With DD-RSH-CAM, we obtain for a Cd-on-Te antisite (Cd(Te)) in Cd3MgTe4 [Amm2, orthorhombic] (Wyckoff position 4d (0, 0.25, 0.88)) (remark: further charges may be stable) an E(0/+2) - E_VBM of 1.40 eV, an E_CBM - E(0/+2) of 0.99 eV, an E(-1/0) - E_VBM of 2.10 eV and an E_CBM - E(-1/0) of 0.29 eV.
Calculations on silver tetracyanoborate (AgBC4N4) [P-43m, cubic] (uniaxial strain ∥ [001]: -2%) with HSE06+BSE yield an electron–hole binding energy of the lowest direct excitonic state of 1.839 eV, an E_X (lowest bright state) of 4.310 eV and a BSE refractive index at 589 nm of 1.681.
With r²SCAN, we obtain for LiFe3Ni3P4 [P-6m2] a maximum atomic magnetic moment μ_max of 2.31 μ_B, a μ_0M of 0.00 T, an absolute value of the spin polarization at E_F of 0.00 % and an E(lowest non-FM order) − E(FM) of -47 meV per magnetic atom.
With G0W0 from r²SCAN, we obtain for MoSc [Pm-3m, cubic] a G0W0 electron lifetime at 2 eV of 5.1 fs, a mean free path for inelastic scattering of 2 eV electrons at the G0W0 level of 2.2 nm, a mean free path for inelastic scattering of 5 eV electrons at the G0W0 level of 0.5 nm, a G0W0 hole lifetime at 2 eV of 2.1 fs and a G0W0 hole inelastic mean free path at 2 eV of 0.6 nm.
With GGA-PBEsol, we obtain for TiZrNi2 [Pm, monoclinic] (3/3 superlattice) an average nearest-neighbor distance around Ti (CN = 7) of 2.569 Å and an average nearest-neighbor distance around Zr (CN = 7) of 2.649 Å.
With r²SCAN+rVV10, we obtain for Ra3PuSe7 [Imm2] an average net Bader charge per Ra atom of 1.47 e, an average net Bader charge per Pu atom of 1.85 e and an average net Bader charge per Se atom of -0.90 e.
Calculations on Au4GaSn2Sb [P2/m] with r²SCAN yield a Re(ε) at 633 nm of -24 and an imaginary part of the dielectric function at 633 nm of 23.
With r²SCAN, we obtain for Zn4HgCd3Se8 [R3m, rhombohedral] a lattice parameter along the a axis of 4.164 Å, a unit-cell parameter c of 82.52 Å, a density of 5.753 g/cm3, an average distance from each atom to its closest neighbor of 2.514 Å, a shortest Cd–neighbor distance in the first coordination shell of 2.616 Å and a distance from cadmium to the furthest atom in its first coordination sphere of 2.651 Å.
Calculations on Ni5AuAg2 [Fmm2] with MACE-MPA-0 (machine-learned potential) yield an isotropic aggregate V_S of 2.001 km s⁻¹ and a Debye temperature Θ_D from the average sound velocity of 281.1 K.
With r²SCAN with spin–orbit coupling, we obtain for n-type carriers in Zn2TeSe [I-42d, tetragonal] a thermopower at 300 K for a doping level of 1e+18 cm⁻³ of -225 μV K⁻¹, a thermopower at 300 K for a doping level of 1e+19 cm⁻³ of -77 μV K⁻¹ and a thermopower at 300 K for a doping level of 1e+20 cm⁻³ of -22 μV K⁻¹.
Calculations on W4EuSrO12 [Pmm2, orthorhombic] with r²SCAN+U yield a nearest-neighbour bond length d(W–O) of 1.90 Å, a nearest-neighbour bond length d(Eu–O) of 2.74 Å and a nearest-neighbour bond length d(Sr–O) of 2.74 Å.
Calculations on SnHf3C [Pm-3m, cubic] with PET-OMat-S (machine-learned potential) yield a lowest q = 0 optical phonon frequency ν_opt (minus sign if imaginary) of 105.6 cm⁻¹.
Calculations on PuPb2RbO6 [R3, rhombohedral] with r²SCAN yield a hull distance of 123 meV atom⁻¹, an E_coh of 4.51 eV per atom, a density of 7.59 g/cm3 and a formation energy per atom including spin-orbit coupling of -1.845 eV per atom.
Calculations on AuCuSe4 [P21/m, monoclinic] with r²SCAN yield a hull distance of 0.0 meV atom⁻¹, an E_coh of 3.02 eV per atom, a density of 7.06 g/cm3 and a formation energy per atom including spin-orbit coupling of -0.119 eV per atom.
Calculations on Pd4La4Sr [I4/m, tetragonal] with r²SCAN yield a resistivity–mean free path product along the worst axis of 34.9 ×10⁻¹⁶ Ω m².
Calculations on double perovskite ReCa3O6 with r²SCAN yield an average Bader volume per Ca atom of 11.6 Å3, an average Bader volume per Re atom of 9.3 Å3 and an average Bader volume per O atom of 13.9 Å3.
Calculations on scandium orthoniobate (ScNbO4) [Cmc21, orthorhombic] with PET-MAD-S 1.6 (machine-learned potential) yield a lowest q = 0 optical phonon frequency ν_opt (minus sign if imaginary) of 25.30 cm⁻¹.
Calculations on NpAgRbCl6 [P-31c, trigonal] with r²SCAN+U yield a nearest-neighbour bond length d(Np–Cl) of 2.63 Å, a nearest-neighbour bond length d(Ag–Cl) of 2.76 Å and a nearest-neighbour bond length d(Rb–Cl) of 3.30 Å.
With r²SCAN+rVV10, we obtain for CuAsS [R-3m, rhombohedral] a B_0 of 46 GPa.
Calculations on TbYO2(O2) [Cm] with r²SCAN (remark: 4f levels left out) yield a calculated lowest direct bandgap of 4.62 eV.
Calculations on Zn5Cu6Hf [Cmmm, orthorhombic] with r²SCAN yield a nearest-neighbour bond length d(Cu–Zn) of 2.46 Å and a nearest-neighbour bond length d(Hf–Cu) of 2.63 Å.
With r²SCAN, we obtain for a (100) slab of Hf3Sr2O8 [C2/m, monoclinic] (terminated by Sr over 4 O, from the bulk band edges) a surface EA of -1.22 eV.
Calculations on IrGaFeO6 [P-31c, trigonal] with r²SCAN+U yield a B_0 of 191 GPa.
With r²SCAN+U, we obtain for MnO2 [I4/m] an enthalpy of formation of -1.83 eV per atom. In experiments on MnO2 (phase not stated), the formation enthalpy is -520.1 kJ/mol (298 K).
Calculations on Co4ZrSi2 [P42/mnm, tetragonal] with r²SCAN yield a resistivity–mean free path product along the worst axis of 14.7 ×10⁻¹⁶ Ω m² and a spin polarization of the current of 54 %.
Calculations on NpPaCoS4 [P-1, triclinic] with r²SCAN yield an enthalpy of formation of -1.61 eV per atom.
With r²SCAN, we obtain for AgPd6Ba2B [R-3m, rhombohedral] a Ba 5p orbital occupancy per atom of 6.0, a centre of gravity of the occupied Ba 5p states with respect to the Fermi energy of -13.45 eV, a Pd 4d orbital occupancy per atom of 9.4, a centre of gravity of the occupied Pd 4d states with respect to the Fermi energy of -2.72 eV, an Ag 4d orbital occupancy per atom of 9.8 and a centre of gravity of the occupied Ag 4d states with respect to the Fermi energy of -4.67 eV.
With r²SCAN, we obtain for rhombohedral β-cuprous thiocyanate (remark: signs depend on the cell's orientation) an optical-phonon contribution to the Pockels tensor element r33 of -0.92 pm/V, an optical-phonon contribution to the Pockels tensor element r13 of 0.27 pm/V, an optical-phonon contribution to the Pockels tensor element r51 of -0.16 pm/V and an optical-phonon contribution to the Pockels tensor element r22 of -1.19 pm/V.
Calculations on Ga3BP4 [I-42m] (I-42m order) with r²SCAN yield a density of 4.019 g/cm3, an average distance from each atom to its closest neighbor of 2.148 Å, a lattice parameter along the a axis of 5.227 Å and a unit-cell parameter c of 20.80 Å.
With r²SCAN, we obtain for Cu2LaBaO6 [Fm-3m, cubic] a reflectance contrast between polarisations at 633 nm of 0 points, an imaginary part of the interband dielectric function averaged over 800–2500 nm of 15.8, a spectrally averaged (700–1350 nm) volume-normalised absorption of a small nanosphere in water of 9.3 μm² per μm³ and a spectrally averaged (400–700 nm) volume-normalised absorption of a small nanosphere in water of 64.0 μm² per μm³.
Calculations on PtTiZr2 [P4/mmm, tetragonal] with PET-OMAD-S (machine-learned potential) (remark: without LO-TO splitting) yield a maximum zone-center phonon frequency (no LO-TO splitting) of 204 cm⁻¹.
Calculations on Hf2C [P-3m1, trigonal] with r²SCAN yield an enthalpy of formation of -0.73 eV per atom.